Crystal & Space group & Method & Result \\
\hline
Al$_{53}$SbN$_{54}$ & R3, no. 146 & r²SCAN & volume of the unit cell (hexagonal axes, 324 atoms) 3408 Å³; volume per atom 10.52 Å³ \\
In3GaH12 & R-3m & SevenNet-0 (machine-learned potential) & volume of the unit cell (hexagonal axes, 48 atoms) 731.0 Å³ \\
ilmenite (ferrous titanate) & - & PBE+U & volume of the unit cell (hexagonal axes, 30 atoms) 327.0 Å³ \\
pyrite copper ditelluride & - & r²SCAN & volume of the unit cell 292.6 Å³; number of formula units Z 4; volume per atom 24.38 Å³ \\
Mn$_2$Se$_3$ & R3m, no. 160 & r²SCAN & volume of the unit cell (hexagonal axes, Z = 3) 321.9 Å³ \\
MnAg3Zn12 & P4/mmm & r²SCAN & volume of the unit cell (16 atoms) 233.0 Å³; volume per atom 14.56 Å³ \\
stannite copper cadmium tin selenide & - & SCAN & volume of the unit cell 389.9 Å³; number of atoms in the cell 16 \\
Tl$_5$HP$_2$O$_7$ & P1, no. 1 & r2SCAN+rVV10 & volume of the unit cell 280.8 Å³; number of formula units Z 1 \\
rock-salt tantalum monocarbide & Fm$\bar{3}$m, no. 225 & r²SCAN & volume of the unit cell (Z = 4) 89.17 Å³; volume per atom 11.15 Å³ \\
KNdSe2 & R-3m & PET-OMat-S (machine-learned potential) & volume of the unit cell (hexagonal axes, 12 atoms) 379.4 Å³; volume per atom 31.62 Å³ \\
GaY$_2$ScN$_4$ & Cmmm, no. 65 & HSE06 & volume of the unit cell 204.3 Å³; number of formula units Z 2 \\
Mg$_4$YKSe$_4$S$_2$ & P$\bar{3}$m1, no. 164 & r²SCAN & volume of the unit cell 311.6 Å³; number of atoms in the cell 12 \\
hexagonal lanthanum(III) bromide & - & PET-OMat-S (machine-learned potential) & volume of the unit cell (Z = 2) 258.0 Å³; volume per atom 32.25 Å³ \\
AgYbGe & P$\bar{6}$2m, no. 189 & HSE12 & volume of the unit cell 196.0 Å³; number of formula units Z 3; volume per atom 21.78 Å³ \\
calcium metavanadate & C2/m, no. 12 & r²SCAN & volume of the unit cell 255.2 Å³; number of formula units Z 2 \\
Ca$_2$NI & R$\bar{3}$m, no. 166 & PBE & volume of the unit cell (hexagonal axes, 12 atoms) 277.1 Å³ \\